Computed values

compound, symmetry, case, theory, result
Co2FeAl, Fm-3m, -, "r2SCAN, harmonic", high-to-low edge ratio of the lowest-lying vibrational band gap at the r2SCAN level (1 if no gap opens) 1.23; E_ZPE (r2SCAN) 47.6 meV/atom; vibrational contribution to the entropy at 298 K using the r²SCAN functional 90.0 J/(mol K)
TiSiTe, P4/nmm, -, PBEsol+DMFT, γ 0.996 mJ/(mol K²)
Ca3Au4In2Ga2, P-3m1, -, DFT-r2SCAN, energy above the convex hull 35 meV/atom; cohesive energy 3.43 eV atom⁻¹; total DOS at the Fermi energy 0.46 per eV per atom; bare electronic specific heat coefficient γ 12.0 mJ/(mol K²); calculated density 8.46 g/cc; formation energy E_f calculated with spin–orbit coupling (SOC) -0.677 eV atom⁻¹
Fe3Co, R-3m, -, DFT-r2SCAN, energy above the convex hull 29 meV/atom; cohesive energy 4.78 eV atom⁻¹; total DOS at the Fermi energy 0.32 per eV per atom; bare electronic specific heat coefficient γ 3.00 mJ/(mol K²); calculated density 8.19 g/cc
PtCuZn2, I4/mmm, -, DFT-r2SCAN, energy above the convex hull 0.0 meV/atom; cohesive energy 3.53 eV atom⁻¹; total DOS at the Fermi energy 0.29 per eV per atom; bare electronic specific heat coefficient γ 2.76 mJ/(mol K²); calculated density 12.07 g/cc; formation energy E_f calculated with spin–orbit coupling (SOC) -0.385 eV atom⁻¹
BaAgTe2Se4, I-42m, -, r2SCAN+rVV10, energy above the convex hull 53 meV/atom; cohesive energy 3.27 eV atom⁻¹; total DOS at the Fermi energy 0.41 per eV per atom; bare electronic specific heat coefficient γ 7.68 mJ/(mol K²); calculated density 5.99 g/cc; formation energy E_f calculated with spin–orbit coupling (SOC) -0.620 eV atom⁻¹
chalcopyrite BeGeP2, -, -, PET-OMAD-S (machine-learned potential), average linear CTE at 300 K 4.151 ppm/K; Grüneisen γ(300 K) 0.561; molar heat capacity at constant pressure and 300 K 79.28 J/(mol K); entropy S at T = 298.15 K 81.64 J/(mol K)
WRu3, P63/mmc, -, PBEsol+DMFT, γ 11.600 mJ/(mol K²)
In4AsP3, Amm2, -, "r2SCAN, quasi-harmonic to first order, at constant pressure, with the electrons' part, if any", "CP (r²SCAN, T = 300 K) 184.0 J/(mol K)"
Sr5Te4Se, I4/mmm, -, r2SCAN+rVV10, heat capacity Cv at 50 K 132 J/(mol K); heat capacity Cv at 100 K 207 J/(mol K); heat capacity Cv at 200 K 238 J/(mol K); heat capacity Cv at 298 K 244 J/(mol K); heat capacity Cv at 600 K 248 J/(mol K); heat capacity Cv at 1000 K 249 J/(mol K)
Ba3Be4Si4B4O21, Pmn2_1, -, "r2SCAN, harmonic, at constant volume", CV(298 K) from r2SCAN harmonic phonons 526 J/(mol K)
FePdS2, P-6m2, at 16 GPa, PBEsol+DMFT, γ 9.860 mJ/(mol K²)
YAu6Ga2, C2/m, -, DFT-r2SCAN, energy above the convex hull 84 meV/atom; cohesive energy 3.73 eV atom⁻¹; total DOS at the Fermi energy 0.34 per eV per atom; bare electronic specific heat coefficient γ 7.29 mJ/(mol K²); calculated density 13.56 g/cc; formation energy E_f calculated with spin–orbit coupling (SOC) -0.367 eV atom⁻¹
Au6InGe2, C2/m, -, DFT-r2SCAN, energy above the convex hull 77 meV/atom; cohesive energy 3.40 eV atom⁻¹; total DOS at the Fermi energy 0.29 per eV per atom; bare electronic specific heat coefficient γ 6.03 mJ/(mol K²); calculated density 13.45 g/cc; formation energy E_f calculated with spin–orbit coupling (SOC) 0.010 eV atom⁻¹
Au2TiAl, P4/mmm, -, DFT-r2SCAN, energy above the convex hull 63 meV/atom; cohesive energy 4.22 eV atom⁻¹; total DOS at the Fermi energy 0.47 per eV per atom; bare electronic specific heat coefficient γ 4.44 mJ/(mol K²); calculated density 11.81 g/cc; formation energy E_f calculated with spin–orbit coupling (SOC) -0.470 eV atom⁻¹
HfTa2Mn3, I4/mmm, "67% unlike-species pairs, I4/mmm ordering", PBEsol+DMFT, γ 18.576 mJ/(mol K²)
Y2Pt4InGe3, P-4m2, -, DFT-r2SCAN, energy above the convex hull 60 meV/atom; cohesive energy 5.42 eV atom⁻¹; total DOS at the Fermi energy 0.53 per eV per atom; bare electronic specific heat coefficient γ 12.4 mJ/(mol K²); calculated density 11.27 g/cc; formation energy E_f calculated with spin–orbit coupling (SOC) -0.901 eV atom⁻¹
Ni3B2, P4/mbm, P = 6 GPa, PBEsol+DMFT, γ 8.140 mJ/(mol K²)
Y6Zn5In, Immm, -, DFT-r2SCAN, energy above the convex hull 13 meV/atom; cohesive energy 3.30 eV atom⁻¹; total DOS at the Fermi energy 0.83 per eV per atom; bare electronic specific heat coefficient γ 23.6 mJ/(mol K²); calculated density 5.78 g/cc
WMo2Te2S4, P3m1, -, r2SCAN+rVV10, energy above the convex hull 86 meV/atom; cohesive energy 4.84 eV atom⁻¹; total DOS at the Fermi energy 0.07 per eV per atom; bare electronic specific heat coefficient γ 1.44 mJ/(mol K²); calculated density 6.69 g/cc; formation energy E_f calculated with spin–orbit coupling (SOC) -0.641 eV atom⁻¹
Sc6FeCo, I4/mmm, -, DFT-r2SCAN, energy above the convex hull 69 meV/atom; cohesive energy 4.24 eV atom⁻¹; total DOS at the Fermi energy 0.63 per eV per atom; bare electronic specific heat coefficient γ 11.84 mJ/(mol K²); calculated density 3.88 g/cc
Zr6B2CS3, C2/m, -, DFT-r2SCAN, energy above the convex hull 40 meV/atom; cohesive energy 6.65 eV atom⁻¹; total DOS at the Fermi energy 0.34 per eV per atom; bare electronic specific heat coefficient γ 9.6 mJ/(mol K²); calculated density 5.79 g/cc
MnNiRhPt, Pmmm, -, DFT-r2SCAN, energy above the convex hull 50 meV/atom; cohesive energy 5.08 eV atom⁻¹; total DOS at the Fermi energy 0.69 per eV per atom; bare electronic specific heat coefficient γ 6.56 mJ/(mol K²); calculated density 12.74 g/cc; formation energy E_f calculated with spin–orbit coupling (SOC) -0.326 eV atom⁻¹
PtNi5, P4/mmm, -, PBEsol+DMFT, γ 101.40 mJ/(mol K²)
BaMoSbO6, P312, -, r2SCAN+U, heat capacity Cv at 50 K 37.8 J/(mol K); heat capacity Cv at 100 K 77.4 J/(mol K); heat capacity Cv at 200 K 135.9 J/(mol K); heat capacity Cv at 298 K 170.1 J/(mol K); heat capacity Cv at 600 K 207.9 J/(mol K); heat capacity Cv at 1000 K 217.8 J/(mol K)
NbSn2, I4/mcm, -, PBEsol+DMFT, γ 5.133 mJ/(mol K²)
HfVFe, Amm2, -, DFT-r2SCAN, energy above the convex hull 10 meV/atom; cohesive energy 5.38 eV atom⁻¹; total DOS at the Fermi energy 0.74 per eV per atom; bare electronic specific heat coefficient γ 5.22 mJ/(mol K²); calculated density 10.35 g/cc; formation energy E_f calculated with spin–orbit coupling (SOC) -0.150 eV atom⁻¹
Fe3AlSi2, P4/mmm, "(110) surface, 5.8 Å film", PBEsol+DMFT, γ 42.726 mJ/(mol K²)
NbIrGa5, P4/mmm, constrained to the ZrIrGa5 lattice, PBEsol+DMFT, γ 7.567 mJ/(mol K²)
Hf2Zn3In3, Pmmm, -, DFT-r2SCAN, energy above the convex hull 11 meV/atom; cohesive energy 3.27 eV atom⁻¹; total DOS at the Fermi energy 0.26 per eV per atom; bare electronic specific heat coefficient γ 4.96 mJ/(mol K²); calculated density 9.96 g/cc; formation energy E_f calculated with spin–orbit coupling (SOC) -0.233 eV atom⁻¹
GdAuZn2, Cmcm, -, DFT-r2SCAN, energy above the convex hull 9 meV/atom; cohesive energy 3.16 eV atom⁻¹; total DOS at the Fermi energy 0.64 per eV per atom; bare electronic specific heat coefficient γ 6.00 mJ/(mol K²); calculated density 10.57 g/cc; formation energy E_f calculated with spin–orbit coupling (SOC) -0.581 eV atom⁻¹
Hf2Pd5Pt, Pbam, -, DFT-r2SCAN, energy above the convex hull 6 meV/atom; cohesive energy 5.79 eV atom⁻¹; total DOS at the Fermi energy 0.11 per eV per atom; bare electronic specific heat coefficient γ 2.16 mJ/(mol K²); calculated density 14.22 g/cc; formation energy E_f calculated with spin–orbit coupling (SOC) -0.922 eV atom⁻¹